Simulation summary

DFT-PBEsol predicts that RhCo [No. 156] (remark: another spin order may be lower) has a total magnetic moment of 1.71 μB/formula unit.